Simulation summary

With Boltzmann equation in r²SCAN+rVV10, with S's mass set to 79, we obtain for hexagonal ZnIn2S4 in P-3m1 (temperature: 300, mass of: S, mass: 79.0) an off-diagonal share of the phonon thermal conductivity at room temperature from r2SCAN Boltzmann transport with one atomic species assigned a different mass of 4.08 %, a Γ_4ph/Γ_total of heat-carrying phonons at room temperature (r2SCAN, BTE, mass of one element changed) of 13.0 %, a phonon mean free path at 50% cumulative lattice thermal conductivity at room temperature (BTE, r2SCAN, one element's mass changed) of 25.4 nm, a lattice thermal conductivity along the a axis at room temperature from the Boltzmann transport equation in r2SCAN with the atomic mass of one element changed of 4.88 W/(m·K), a b-direction κph at room temperature from the Peierls–Boltzmann equation at the r²SCAN level, with one element assigned a different atomic mass of 4.88 W/(m·K) and a phonon thermal conductivity in the c direction at room temperature from the BTE with r2SCAN force constants and one element assigned a different mass of 0.66 W/(m·K). Calculations on ScRh(BO3)2 in #148 (temperature: 300, mass of: Rh, mass: 52.0) with Boltzmann equation in r²SCAN, with Rh's mass set to 52 yield an off-diagonal share of the phonon thermal conductivity at room temperature from r2SCAN Boltzmann transport with one atomic species assigned a different mass of 1.06 %, a Γ_4ph/Γ_total of heat-carrying phonons at room temperature (r2SCAN, BTE, mass of one element changed) of 3.2 %, a phonon mean free path at 50% cumulative lattice thermal conductivity at room temperature (BTE, r2SCAN, one element's mass changed) of 61.2 nm, a lattice thermal conductivity along the a axis at room temperature from the Boltzmann transport equation in r2SCAN with the atomic mass of one element changed of 30.53 W/(m·K), a b-direction κph at room temperature from the Peierls–Boltzmann equation at the r²SCAN level, with one element assigned a different atomic mass of 30.53 W/(m·K) and a phonon thermal conductivity in the c direction at room temperature from the BTE with r2SCAN force constants and one element assigned a different mass of 23.17 W/(m·K). With Boltzmann equation in r²SCAN, with Cu's mass set to 24.3, we obtain for chalcopyrite copper aluminum disulfide in #122 (temperature: 300, grain: 20, mass of: Cu, mass: 24.3) an off-diagonal share of the phonon thermal conductivity at room temperature from r2SCAN Boltzmann transport with one atomic species assigned a different mass of 1.43 %, a Γ_4ph/Γ_total of heat-carrying phonons at room temperature (r2SCAN, BTE, mass of one element changed) of 13.8 %, a phonon mean free path at 50% cumulative lattice thermal conductivity at room temperature (BTE, r2SCAN, one element's mass changed) of 189.3 nm, a lattice thermal conductivity along the a axis at room temperature from the Boltzmann transport equation in r2SCAN with the atomic mass of one element changed of 14.06 W/(m·K), a b-direction κph at room temperature from the Peierls–Boltzmann equation at the r²SCAN level, with one element assigned a different atomic mass of 14.06 W/(m·K) and a phonon thermal conductivity in the c direction at room temperature from the BTE with r2SCAN force constants and one element assigned a different mass of 14.96 W/(m·K).